Simulation summary

According to GGA-PBEsol, B2PSb in C2/m has a crystal density of 5.752 g/cc, a ⟨dNN⟩ of 2.251 angstrom, a lattice parameter along the a axis of 5.625 angstrom, a unit-cell edge length b of 3.243 angstrom, a length of lattice vector c of 5.820 angstrom and an interaxial angle β in the conventional cell of 108.5 degrees.

According to r²SCAN, Ti3WN5 in P3m1 has a crystal density of 7.67 g/cc, a cohesion energy of 6.41 eV atom⁻¹ and a density of states at the Fermi level of 0.39 per eV per atom.